Calculated properties

Calculations on V_C[0] in B1 CZr (C-rich) with r2SCAN meta-GGA yield an unrelaxed defect formation energy of 1.88 eV and a net moment change of 0.0 μ_B.
Calculations on V_O[0] in O4SiZn2-II (O-rich) with r2SCAN meta-GGA yield an unrelaxed defect formation energy of 5.81 eV and a net moment change of 0.0 μ_B.